Simulation summary

Formula, Space group, Theory, Result
strontium calcium uranium oxide SrCaU2O8, R-3m, DFT-r2SCAN, conventional cell volume (hexagonal axes) 475.9 Å³; number of atoms in the cell 36; volume per atom 13.22 Å³
intermetallic Sc2ZrIn, I4/mmm, MACE-MPA-0 (machine-learned potential), cell volume (Z = 2) 182.0 Å³; volume per atom 22.75 Å³
LaAu2BiS4, P2/m, DFT-r2SCAN, conventional cell volume (Z = 1) 186.4 Å³
Sr2Fe2OS2F2, I4/mmm, DFT-r2SCAN, unit cell volume 291.4 Å³; number of formula units Z 2; volume per atom 16.19 Å³
TaW2N5, C2/m, DFT-r2SCAN, unit cell volume (32 atoms) 375.7 Å³
cabriite (Pd2CuSn), -, DFT-PBEsol, volume of the conventional unit cell (16 atoms) 242.0 Å³; volume per atom 15.12 Å³
CuB2O4, I-42d, revPBE, unit cell volume (84 atoms) 780.4 Å³
intermetallic Hf2CuNi5, Pmm2, DFT-PBEsol, volume of the unit cell 101.8 Å³; number of atoms in the cell 8
Cs2SnGeI6, P4/m, PET-OMat-S (machine-learned potential), unit cell volume (10 atoms) 460.8 Å³; volume per atom 46.08 Å³
titanium telluride TiTe, I4_1md, SCAN+rVV10, unit cell volume 165.0 Å³; number of atoms in the cell 8; volume per atom 20.63 Å³
Al4Se3SH4, P1, optB88-vdW, volume of the unit cell 251.9 Å³; number of formula units Z 1; volume per atom 20.99 Å³
rhombohedral perovskite KNbO3, -, PET-OMAD-S (machine-learned potential), unit-cell volume (hexagonal axes) 193.1 Å³; number of formula units Z 3; volume per atom 12.87 Å³
copper cadmium indium selenide CuCd2InSe4, Cm, DFT-PBEsol, cell volume V 416.2 Å³; number of atoms in the cell 16; volume per atom 26.01 Å³
hafnium iridium aluminum boride Hf2Ir5AlB2, P4/mbm, DFT-PBEsol, volume of the unit cell (20 atoms) 268.4 Å³
ordered Cd1.5Zn1.5P2, P-42m, DFT-PBE, conventional cell volume 215.5 Å³; number of atoms in the cell 10
intermetallic Ru2CuAl6, C2/m, PET-OMAD-S (machine-learned potential), volume of the unit cell 248.6 Å³; number of atoms in the cell 18
intermetallic HfGaAl, Pmma, DFT-HSE06, cell volume V 104.2 Å³; number of atoms in the cell 6
NaGdCd10O8S4, P1, DFT-r2SCAN, cell volume (Z = 1) 408.5 Å³
hafnium tungsten silicide HfWSi, P3m1, DFT-PBEsol, unit cell volume (3 atoms) 52.14 Å³; volume per atom 17.38 Å³
In4NAs2Sb, Pmm2, DFT-PBEsol, unit cell volume 206.5 Å³; number of atoms in the cell 8; volume per atom 25.81 Å³
intermetallic CaInLaGa, F-43m, DFT-r2SCAN, conventional cell volume 445.8 Å³; number of formula units Z 4
Ba4Co, Pm-3m, DFT-HSE06, unit cell volume 241.5 Å³; number of atoms in the cell 5
Zr3Ge3Si6N16, P1, PET-OMat-S+D3(BJ) (machine-learned potential), unit cell volume (28 atoms) 346.5 Å³; volume per atom 12.37 Å³
Ga2NAs, R3m, WC, unit cell volume (hexagonal axes) 204.6 Å³; number of formula units Z 3
Ta2NbCo8Al, C2/m, DFT-PBEsol, cell volume (Z = 2) 286.5 Å³
Ga2BAlN3As, Pm, DFT (LDA), volume of the conventional unit cell 92.82 Å³; number of formula units Z 1; volume per atom 11.60 Å³
barium boride Ba3B2, I4/mmm, DFT-r2SCAN, conventional cell volume 1635 Å³; number of formula units Z 8
BaSrGe4As4, P2/m, rVV10, cell volume 263.7 Å³; number of atoms in the cell 10
ordered Fe3Sn0.5Si0.5, P4/mmm, PET-OMat-S (machine-learned potential), volume of the conventional unit cell 97.46 Å³; number of atoms in the cell 8; volume per atom 12.18 Å³
tantalum niobium carbide Ta3Nb2C5, Immm, optB88-vdW, unit-cell volume 223.8 Å³; number of formula units Z 2; volume per atom 11.19 Å³
intermetallic Fe4Pd5, I4/mmm, DFT-r2SCAN, cell volume V 250.4 Å³; number of atoms in the cell 18
matlockite-type BaFI, -, DFT-PBEsol, cell volume 168.0 Å³; number of atoms in the cell 6